Simulation summary

HSE06 run on CuSi2O5 in Pnma, temperature: 300 (remark: without scattering by spins) finished: largest principal value of the lattice thermal conductivity tensor at 300 K (HSE06, phonon BTE) = 6.33 W m⁻¹ K⁻¹, isotopically pure mean κL at 300 K (HSE06, BTE) = 3.44 W m⁻¹ K⁻¹, HSE06 lattice thermal conductivity in the a direction at 300 K from the phonon BTE = 1.12 W m⁻¹ K⁻¹, bb component of the lattice thermal conductivity tensor at 300 K (BTE with HSE06 force constants) = 6.33 W m⁻¹ K⁻¹, c-axis lattice thermal conductivity at 300 K from the Boltzmann transport equation with HSE06 = 2.71 W m⁻¹ K⁻¹
HSE06 run on Pd2Ga2O7 in C2/m, temperature: 300 finished: largest principal value of the lattice thermal conductivity tensor at 300 K (HSE06, phonon BTE) = 43.16 W m⁻¹ K⁻¹, isotopically pure mean κL at 300 K (HSE06, BTE) = 21.77 W m⁻¹ K⁻¹, four-phonon scattering rate normalized to the total rate for heat-carrying phonons at 300 K (BTE at the HSE06 level) = 5.3 %, thermal-conductivity-weighted median phonon mean free path at 300 K from HSE06 BTE calculations = 73.5 nm, HSE06 lattice thermal conductivity in the a direction at 300 K from the phonon BTE = 4.55 W m⁻¹ K⁻¹, bb component of the lattice thermal conductivity tensor at 300 K (BTE with HSE06 force constants) = 43.16 W m⁻¹ K⁻¹
HSE06 run on CuPd3O4 in Cmmm, temperature: 300 (remark: without scattering by spins) finished: largest principal value of the lattice thermal conductivity tensor at 300 K (HSE06, phonon BTE) = 98.55 W m⁻¹ K⁻¹, isotopically pure mean κL at 300 K (HSE06, BTE) = 94.32 W m⁻¹ K⁻¹, HSE06 lattice thermal conductivity in the a direction at 300 K from the phonon BTE = 76.65 W m⁻¹ K⁻¹, bb component of the lattice thermal conductivity tensor at 300 K (BTE with HSE06 force constants) = 98.55 W m⁻¹ K⁻¹, c-axis lattice thermal conductivity at 300 K from the Boltzmann transport equation with HSE06 = 80.35 W m⁻¹ K⁻¹
HSE06+D3 run on 1T-hafnium(IV) selenide, temperature: 300 finished: largest principal value of the lattice thermal conductivity tensor at 300 K (HSE06, phonon BTE) = 12.34 W m⁻¹ K⁻¹, isotopically pure mean κL at 300 K (HSE06, BTE) = 9.41 W m⁻¹ K⁻¹, four-phonon scattering rate normalized to the total rate for heat-carrying phonons at 300 K (BTE at the HSE06 level) = 5.3 %, thermal-conductivity-weighted median phonon mean free path at 300 K from HSE06 BTE calculations = 65.7 nm, HSE06 lattice thermal conductivity in the a direction at 300 K from the phonon BTE = 12.34 W m⁻¹ K⁻¹, bb component of the lattice thermal conductivity tensor at 300 K (BTE with HSE06 force constants) = 12.34 W m⁻¹ K⁻¹
HSE06 run on NaBiTe2 in R-3m finished: largest principal value of the lattice thermal conductivity tensor at 300 K (HSE06, phonon BTE) = 1.05 W m⁻¹ K⁻¹
HSE06 run on strontium pyroantimonate weberite finished: largest principal value of the lattice thermal conductivity tensor at 300 K (HSE06, phonon BTE) = 4.10 W m⁻¹ K⁻¹
HSE06 run on BaHfN2 in P4/nmm finished: largest principal value of the lattice thermal conductivity tensor at 300 K (HSE06, phonon BTE) = 7.16 W m⁻¹ K⁻¹, HSE06 isotope effect P = κ_pure/κ_nat − 1 on the lattice thermal conductivity at 300 K = 0.41 %
HSE06 run on YWN3 in C2/c finished: largest principal value of the lattice thermal conductivity tensor at 300 K (HSE06, phonon BTE) = 10.98 W m⁻¹ K⁻¹
HSE06 run on LuMoO4 in C2/c, temperature: 300 (remark: without scattering by spins) finished: largest principal value of the lattice thermal conductivity tensor at 300 K (HSE06, phonon BTE) = 5.78 W m⁻¹ K⁻¹, isotopically pure mean κL at 300 K (HSE06, BTE) = 5.27 W m⁻¹ K⁻¹, HSE06 lattice thermal conductivity in the a direction at 300 K from the phonon BTE = 5.55 W m⁻¹ K⁻¹, bb component of the lattice thermal conductivity tensor at 300 K (BTE with HSE06 force constants) = 4.42 W m⁻¹ K⁻¹, c-axis lattice thermal conductivity at 300 K from the Boltzmann transport equation with HSE06 = 5.71 W m⁻¹ K⁻¹
HSE06 run on m-hafnium dioxide finished: largest principal value of the lattice thermal conductivity tensor at 300 K (HSE06, phonon BTE) = 13.23 W m⁻¹ K⁻¹
HSE06 run on GaAlO3 in R3c, temperature: 300 finished: largest principal value of the lattice thermal conductivity tensor at 300 K (HSE06, phonon BTE) = 18.71 W m⁻¹ K⁻¹, isotopically pure mean κL at 300 K (HSE06, BTE) = 16.79 W m⁻¹ K⁻¹, four-phonon scattering rate normalized to the total rate for heat-carrying phonons at 300 K (BTE at the HSE06 level) = 3.3 %, thermal-conductivity-weighted median phonon mean free path at 300 K from HSE06 BTE calculations = 81.0 nm, HSE06 lattice thermal conductivity in the a direction at 300 K from the phonon BTE = 15.64 W m⁻¹ K⁻¹, bb component of the lattice thermal conductivity tensor at 300 K (BTE with HSE06 force constants) = 15.64 W m⁻¹ K⁻¹
HSE06 run on TaSb3O8 in Pc finished: largest principal value of the lattice thermal conductivity tensor at 300 K (HSE06, phonon BTE) = 4.11 W m⁻¹ K⁻¹
HSE06 run on La2W3O12 (lanthanum(III) tungstate) in C2/c finished: largest principal value of the lattice thermal conductivity tensor at 300 K (HSE06, phonon BTE) = 2.09 W m⁻¹ K⁻¹